Formula, Symmetry, Method, B_0 [GPa]
Zr5Sn5O14, P1, r2SCAN+U+rVV10, 91
V3CP, "Cmcm, #63", DFT-r2SCAN, 238
Ti3B4, "Immm, #71", DFT-r2SCAN, 233
CuPN2, "I-42d, #122", DFT-r2SCAN, 222